* monoclinic hafnia (space group P2_1/c), S_O-S_O: r²SCAN (remark: a level of S_O–S_O may be missing) association energy (S_O[2+] + S_O[2+] ⇌ (S_O–S_O)[4+], energy released on pairing) 0.33 eV, association energy (S_O[0] + S_O[2+] ⇌ (S_O–S_O)[2+], energy released on pairing) 1.43 eV, association energy (S_O[0] + S_O[0] ⇌ (S_O–S_O)[0], energy released on pairing) 0.45 eV, association energy (S_O[1-] + S_O[0] ⇌ (S_O–S_O)[1-], energy released on pairing) 0.50 eV
* bixbyite In2O3 (space group Ia-3), Zn on In's site next to Zn on In's site: HSE06 (remark: the host may rearrange around Zn_In–Zn_In(+2); the host may rearrange around Zn_In(+1)) association energy (Zn_In[1+] + Zn_In[1+] ⇌ (Zn_In–Zn_In)[2+], energy released on pairing) 1.02 eV
* beta-gallium(III) oxide (space group C2/m), Si_Ga-Ca_Ga: PBE0 association energy (Ca_Ga[0] + Si_Ga[1+] ⇌ (Ca_Ga–Si_Ga)[1+], energy released on pairing) 0.35 eV, association energy (Ca_Ga[1-] + Si_Ga[1+] ⇌ (Ca_Ga–Si_Ga)[0], energy released on pairing) 0.62 eV
* monoclinic zirconium dioxide (space group P2_1/c), Sr_Zr-C_O: r²SCAN (remark: C_O–Sr_Zr(+4) is lower with its parts further apart; the host may rearrange around C_O–Sr_Zr(+4); C_O–Sr_Zr(+4) may not be converged; C_O(+6) may not be converged) association energy (C_O[6+] + Sr_Zr[2-] ⇌ (C_O–Sr_Zr)[4+], energy released on pairing) 2.82 eV
* low quartz (silica), F_i-Al_Si: HSE06 (remark: Al_Si–F_i can rearrange into a lower defect; F_i(+1) can rearrange into a lower defect; F_i can rearrange into a lower defect) association energy (Fermi energy at the valence band edge, energy released on pairing) 0.58 eV
* ordered Hf0.5Zr0.5O2 (space group Pc), Sr_Hf-Si_Hf, ordered mixed crystal: PBE0 (remark: the host may rearrange around Si_Hf–Sr_Hf(0)) association energy (Si_Hf[0] + Sr_Hf[0] ⇌ (Si_Hf–Sr_Hf)[0], energy released on pairing) 1.71 eV
* zinc-blende SiGe (space group F-43m), P on Ge's site next to a vacancy of Ge, an ordered alloy: HSE06 (remark: P_Ge–v_Ge(-1) can rearrange into a lower defect; the host may rearrange around P_Ge–v_Ge(-1); P_Ge–v_Ge can rearrange into a lower defect; v_Ge(-1) can rearrange into a lower defect) association energy (Fermi energy at mid-gap, energy released on pairing) 0.86 eV
* B4 zinc oxide, V_Zn-V_Zn: PBE0 (remark: the host may rearrange around v_Zn–v_Zn(0)) association energy (V_Zn[0] + V_Zn[0] ⇌ (V_Zn–V_Zn)[0], energy released on pairing) 1.48 eV
* sapphire (aluminum oxide), H_i-V_Al: PBE0 (remark: v_Al can rearrange into a lower defect) association energy (V_Al[1-] + H_i[1+] ⇌ (V_Al–H_i)[0], energy released on pairing) 2.30 eV, association energy (V_Al[2-] + H_i[1+] ⇌ (V_Al–H_i)[1-], energy released on pairing) 2.59 eV, association energy (V_Al[3-] + H_i[1+] ⇌ (V_Al–H_i)[2-], energy released on pairing) 2.72 eV
* zincblende zinc selenide, V_Zn-V_Se: HSE06 (remark: the host may rearrange around v_Se–v_Zn(+2)) association energy (V_Se[2+] + V_Zn[0] ⇌ (V_Se–V_Zn)[2+], energy released on pairing) 0.98 eV
* α-quartz germania (space group P3_121), H_i-V_Ge: HSE06 (remark: v_Ge–H_i can rearrange into a lower defect; v_Ge can rearrange into a lower defect) association energy (Fermi energy at mid-gap, energy released on pairing) 1.96 eV, association energy (neutral pair from neutral constituents, energy released on pairing) 4.38 eV
* IGZO (space group P2/m), V_O-V_Ga, ordered mixed crystal: PBE0 (remark: v_Ga can rearrange into a lower defect) association energy (V_Ga[3-] + V_O[2+] ⇌ (V_Ga–V_O)[1-], energy released on pairing) 3.11 eV
* hafnium silicate (space group I4_1/amd), Y_Hf-Al_Si: r²SCAN association energy (Al_Si[0] + Y_Hf[1-] ⇌ (Al_Si–Y_Hf)[1-], energy released on pairing) -0.08 eV, association energy (Al_Si[1-] + Y_Hf[1-] ⇌ (Al_Si–Y_Hf)[2-], energy released on pairing) -0.46 eV
* ZrSiO4 (space group I41/amd), P on Si's site next to a vacancy of Si: PBE0 (remark: P_Si–v_Si(+1) can rearrange into a lower defect; the host may rearrange around P_Si–v_Si(+1); P_Si–v_Si can rearrange into a lower defect; v_Si(0) can rearrange into a lower defect; the host may rearrange around v_Si(0); v_Si can rearrange into a lower defect) association energy (P_Si[1+] + V_Si[0] ⇌ (P_Si–V_Si)[1+], energy released on pairing) -0.27 eV
* 2H-WSe2 (space group P63/mmc), Nb on W's site next to interstitial H: HSE06 association energy (Nb_W[1-] + H_i[1+] ⇌ (Nb_W–H_i)[0], energy released on pairing) 0.67 eV
* A-lanthana, H_i-N_O: PBE0 (remark: the host may rearrange around N_O–H_i(+6); N_O–H_i(+6) may not be converged; the host may rearrange around N_O(+5); N_O(+5) may not be converged) association energy (N_O[5+] + H_i[1+] ⇌ (N_O–H_i)[6+], energy released on pairing) -0.46 eV
* anatase TiO2 (space group I41/amd), Al on Ti's site next to Mg on Ti's site: r²SCAN (remark: the host may rearrange around Al_Ti–Mg_Ti(+1); a lower state of Al_Ti–Mg_Ti(+1) may be missing; the host may rearrange around Mg_Ti(+1)) association energy (Al_Ti[0] + Mg_Ti[1+] ⇌ (Al_Ti–Mg_Ti)[1+], energy released on pairing) 0.76 eV
* zincblende gallium arsenide, S_As-In_Ga: HSE06 association energy (In_Ga[0] + S_As[1+] ⇌ (In_Ga–S_As)[1+], energy released on pairing) 0.14 eV
* c-boron nitride, Mg_B-C_N: HSE06 association energy (C_N[1+] + Mg_B[0] ⇌ (C_N–Mg_B)[1+], energy released on pairing) 1.52 eV, association energy (C_N[0] + Mg_B[0] ⇌ (C_N–Mg_B)[0], energy released on pairing) 1.79 eV, association energy (C_N[0] + Mg_B[1-] ⇌ (C_N–Mg_B)[1-], energy released on pairing) 0.77 eV, association energy (C_N[1-] + Mg_B[1-] ⇌ (C_N–Mg_B)[2-], energy released on pairing) -2.32 eV
* diamond (carbon), P_C-B_C: HSE06 association energy (Fermi energy at the valence band edge, energy released on pairing) 0.90 eV, association energy (Fermi energy at mid-gap, energy released on pairing) 0.90 eV, association energy (Fermi energy at the conduction band edge, energy released on pairing) 0.42 eV, association energy (neutral pair from neutral constituents, energy released on pairing) 5.72 eV
* wurtzite aluminum nitride (space group P6_3mc), Sc_Al-Hf_Al: HSE06 association energy (Fermi energy at the valence band edge, energy released on pairing) 0.01 eV, association energy (Fermi energy at mid-gap, energy released on pairing) 0.01 eV, association energy (Fermi energy at the conduction band edge, energy released on pairing) 0.78 eV, association energy (neutral pair from neutral constituents, energy released on pairing) 0.52 eV
* rutile tin dioxide (space group P4_2/mnm), H_i-V_O: HSE06 (remark: the atom fills the vacancy) association energy (V_O[0] + H_i[1+] ⇌ (V_O–H_i)[1+], energy released on pairing) 0.59 eV
* wurtzite GaN (space group P63mc), Sc on Ga's site next to a vacancy of Ga: HSE06 (remark: Sc_Ga–v_Ga can rearrange into a lower defect) association energy (Sc_Ga[0] + V_Ga[1+] ⇌ (Sc_Ga–V_Ga)[1+], energy released on pairing) -0.08 eV, association energy (Sc_Ga[0] + V_Ga[0] ⇌ (Sc_Ga–V_Ga)[0], energy released on pairing) 0.08 eV, association energy (Sc_Ga[0] + V_Ga[1-] ⇌ (Sc_Ga–V_Ga)[1-], energy released on pairing) 0.17 eV, association energy (Sc_Ga[0] + V_Ga[2-] ⇌ (Sc_Ga–V_Ga)[2-], energy released on pairing) 0.19 eV, association energy (Sc_Ga[0] + V_Ga[3-] ⇌ (Sc_Ga–V_Ga)[3-], energy released on pairing) 0.24 eV
* fluorite calcium fluoride, V_Ca-Y_Ca: PBE0 (remark: the host may rearrange around Y_Ca–v_Ca(+1); the host may rearrange around v_Ca(0)) association energy (Y_Ca[1+] + V_Ca[0] ⇌ (Y_Ca–V_Ca)[1+], energy released on pairing) 0.37 eV
* 4H-silicon carbide (space group P6_3mc), O_i-V_Si: r²SCAN (remark: v_Si–O_i(0) can rearrange into a lower defect; v_Si–O_i can rearrange into a lower defect; v_Si can rearrange into a lower defect) association energy (V_Si[0] + O_i[0] ⇌ (V_Si–O_i)[0], energy released on pairing) 3.20 eV
* β-silicon nitride (space group P6_3/m), Ge_Si-C_N: r²SCAN association energy (C_N[1+] + Ge_Si[0] ⇌ (C_N–Ge_Si)[1+], energy released on pairing) 0.30 eV, association energy (C_N[0] + Ge_Si[0] ⇌ (C_N–Ge_Si)[0], energy released on pairing) 0.23 eV, association energy (C_N[1-] + Ge_Si[0] ⇌ (C_N–Ge_Si)[1-], energy released on pairing) 0.24 eV